Calculated properties

Bi₂Te₂Se in P2₁/m, No. 11 / r2SCAN + spin-orbit coupling (remark: The undoped crystal's own electrons and holes change the coefficient by 10 μV/K or more up to 10¹⁹ per cm³ at 300 K, up to 10²⁰ at 600 K and up to 10²¹ at 900 K, and the second set's often at heavier doping and lower temperature too. Those values, of which some even have their sign reversed, hang on the gap, and on giving electrons and holes the same relaxation time. r2SCAN usually makes a gap too narrow. HSE06 gives these bands a gap of 0.17 eV) / undoped Seebeck coefficient (best conducting, 300 K): -161 μV/K / undoped Seebeck coefficient (best conducting, 600 K): -205 μV/K / undoped Seebeck coefficient (best conducting, 900 K): -194 μV/K / undoped Seebeck coefficient (second, 300 K): -94 μV/K / undoped Seebeck coefficient (second, 900 K): 31 μV/K